First-principles data

We ran r2SCAN on Ba2Mn3CoAs4 [Ibam] and found that its ΔEf is -0.9 eV/atom.
When (NH₄)₂Se₄ [C2] is calculated with r²SCAN+rVV10, the ΔEf is -0.3 eV/atom.
When TiVC2 [R-3m] is calculated with PBEsol, the ΔEf is -0.7 eV/atom.
We ran r2SCAN on NbCo₄Pt₅ [Pmmm] and found that its ΔEf is -0.3 eV/atom.